MnO8PbS2 in P4_32_12 was studied in r²SCAN+U, where its vib. entropy (50 K) equals 34 J/(mol K), its vib. entropy (100 K) equals 91 J/(mol K), its vib. entropy (200 K) equals 186 J/(mol K), its vib. entropy (298 K) equals 259 J/(mol K), its vib. entropy (600 K) equals 421 J/(mol K) and its vib. entropy (1000 K) equals 560 J/(mol K).
Within PBEsol+DMFT, Fe2CoMn3 in P2/m is found to have a Sommerfeld coefficient γ of 39.396 mJ/(mol K²).
Within r²SCAN+rVV10, the platinum bismuth telluride Pt2Bi3Te in P-3m1 is found to have an E_above_hull of 22 meV atom⁻¹, a crystal binding energy relative to isolated atoms of 4.03 eV/atom, a density of states at the Fermi level of 0.43 per eV per atom, an unrenormalized Sommerfeld coefficient γ0 of 6.12 mJ/(mol K²), a density ρ of 12 g/cc and a DFT+SOC formation energy of -0.269 eV/atom.
Ca2Ni3PdSb4 in P-4m2 was studied in DFT-r2SCAN, where its E_above_hull equals 36 meV atom⁻¹, its crystal binding energy relative to isolated atoms equals 3.83 eV/atom, its density of states at the Fermi level equals 0.51 per eV per atom, its unrenormalized Sommerfeld coefficient γ0 equals 12.0 mJ/(mol K²), its density ρ equals 6.93 g/cc and its DFT+SOC formation energy equals -0.590 eV/atom.
C2HfN2V3 in P3m1 (same cell size and shape as HfTa3C2N2) was studied in PBEsol+DMFT, where its Sommerfeld coefficient γ equals 35.928 mJ/(mol K²).
Within DFT-PBEsol, AsSiTa in P4/nmm is found to have a S_298.15 of 78.96 J/(mol K).
Within r²SCAN+rVV10, Se2Te3Y6 in R-3m is found to have an E_above_hull of 75 meV atom⁻¹, a crystal binding energy relative to isolated atoms of 5.11 eV/atom, a density of states at the Fermi level of 0.42 per eV per atom, an unrenormalized Sommerfeld coefficient γ0 of 10.9 mJ/(mol K²), a density ρ of 5.82 g/cc and a DFT+SOC formation energy of -1.557 eV/atom.
Within DFT-r2SCAN, Mg3MoO6 in R-3 is found to have an isochoric heat capacity CV at T = 50 K of 16 J/(mol K), an isochoric heat capacity CV at T = 100 K of 64 J/(mol K), an isochoric heat capacity CV at T = 200 K of 144 J/(mol K), an isochoric heat capacity CV at T = 298 K of 186 J/(mol K), an isochoric heat capacity CV at T = 600 K of 230 J/(mol K) and an isochoric heat capacity CV at T = 1000 K of 242 J/(mol K).
the Ca-Au-Zn compound Ca2AuZn7 in P-4m2 was studied in DFT-r2SCAN, where its E_above_hull equals 60 meV atom⁻¹, its crystal binding energy relative to isolated atoms equals 2.10 eV/atom, its density of states at the Fermi level equals 0.45 per eV per atom, its unrenormalized Sommerfeld coefficient γ0 equals 10.5 mJ/(mol K²), its density ρ equals 6.50 g/cc and its DFT+SOC formation energy equals -0.314 eV/atom.
Within r²SCAN+rVV10, the Ca-Ir-Ga compound Ca2IrGa in R3m is found to have an E_above_hull of 64 meV atom⁻¹, a crystal binding energy relative to isolated atoms of 4.25 eV/atom, a density of states at the Fermi level of 0.65 per eV per atom, an unrenormalized Sommerfeld coefficient γ0 of 6.12 mJ/(mol K²), a density ρ of 5.06 g/cc and a DFT+SOC formation energy of -0.474 eV/atom.
LaCuO3 in R-3c (+1% biaxial strain in the (0001) plane, other dimensions held) was studied in PBEsol+DMFT, where its Sommerfeld coefficient γ equals 3.820 mJ/(mol K²).
the scandium copper germanide Sc2CuGe2 in C2/m was studied in DFT-r2SCAN, where its E_above_hull equals 49 meV atom⁻¹, its crystal binding energy relative to isolated atoms equals 4.68 eV/atom, its density of states at the Fermi level equals 0.47 per eV per atom, its unrenormalized Sommerfeld coefficient γ0 equals 5.50 mJ/(mol K²) and its density ρ equals 5.70 g/cc.
ZrPt3Al2 in P63/mmc was studied in DFT-r2SCAN, where its E_above_hull equals 18 meV atom⁻¹, its crystal binding energy relative to isolated atoms equals 6.16 eV/atom, its density of states at the Fermi level equals 0.35 per eV per atom, its unrenormalized Sommerfeld coefficient γ0 equals 4.92 mJ/(mol K²), its density ρ equals 12.52 g/cc and its DFT+SOC formation energy equals -1.158 eV/atom.
Within DFT-r2SCAN, half-Heusler HfRuSb is found to have an E_above_hull of 58 meV atom⁻¹, a crystal binding energy relative to isolated atoms of 5.67 eV/atom, a density of states at the Fermi level of 1.12 per eV per atom, an unrenormalized Sommerfeld coefficient γ0 of 7.95 mJ/(mol K²), a density ρ of 10.75 g/cc and a DFT+SOC formation energy of -0.600 eV/atom.
Within r²SCAN+rVV10, the indium aluminum sulfide InAlS3 in Cmc2_1 is found to have a vib. entropy (50 K) of 14.5 J/(mol K), a vib. entropy (100 K) of 43.0 J/(mol K), a vib. entropy (200 K) of 97.5 J/(mol K), a vib. entropy (298 K) of 138.5 J/(mol K), a vib. entropy (600 K) of 219.5 J/(mol K) and a vib. entropy (1000 K) of 282.0 J/(mol K).
ordered SrS0.5Se0.5 in R-3m was studied in DFT-r2SCAN, where its S_298.15 equals 74.12 J/(mol K).